Crystal  Space group  Functional  Remark  Result
tetragonal BiOI  -  r²SCAN  -  magnetic moment 0.00 μB/formula unit
kappa-phase Mo$_{4}$Hf$_{9}$B  -  r2SCAN+rVV10  -  magnetic moment 0.00 μB per formula unit
CsRbRuF6  P312  r²SCAN  -  total spin moment per formula unit 2.00 μB
trigonal RuMnLiBr$_{6}$  P312  r2SCAN+U+rVV10  -  total spin moment 4.00 μB per formula unit
tetragonal Hf$_{2}$Si$_{2}$SbSe  P4/nmm  r²SCAN  -  total spin moment 0.00 μB/formula unit
tetragonal Cu$_{3}$Pd$_{4}$Mn  P4/mmm  PBEsol+SOC  other calculations of this phase find no net moment  total spin moment 4.55 μB per formula unit
monoclinic CaKBO$_{3}$  C2/c  r²SCAN  -  magnetic moment per formula unit 0.00 μB
BSb  P63mc  HSE06  -  total magnetic moment 0.00 μB per formula unit